Calculated properties

Calculations on NaBi (space group P4/mmm) with PET-OMAD-S (machine-learned potential) yield a cell volume per atom of 27.8 Å³/atom.

Calculations on Ni3Si (space group Pm-3m) (+1.6% uniaxial strain along [111]) with r2SCAN yield an average Fermi velocity of 1.709 10⁵ m/s, an orientationally averaged unscreened plasma frequency of 1.950 eV, a free-carrier plasma energy in the ab plane of 1.957 eV, a Drude plasma energy ħω_p along the c axis of 1.936 eV, a ρ$_{0λ}$ averaged over transport directions of 23.00 10⁻¹⁶ Ω m² and a resistivity–mean free path product in the basal plane of 22.63 10⁻¹⁶ Ω m².

Calculations on a neutral missing aluminum atom ($\mathrm{v_{Al}}$) (site 2 of 2) in YScAl$_{4}$N$_{6}$ (space group Cm, no. 8) (36-atom cell, from the pure elements) with SevenNet-0 (machine-learned potential) yield a formation energy E$_{f}$ of 7.84 eV.

Calculations on Sr3GeO4(O2) (space group P-42m) with HSE06 yield a calculated E$_{g}$ of 3.81 eV.